At the r2SCAN+U level, As$_2$CrMgO$_7$ (No. 14) shows a splitting between the top valence band and the next same-spin band of 0.01 eV. According to r2SCAN+U, NiO$_6$SnTe (No. 163) has a splitting between the top valence band and the next same-spin band of 0.00 eV.